Calculations on AcPdPtO6 (P-31c) with r²SCAN yield a resistivity times mean free path along worst axis of 43.9 ×10⁻¹⁶ Ω m² and a spin polarisation of current of -68 %.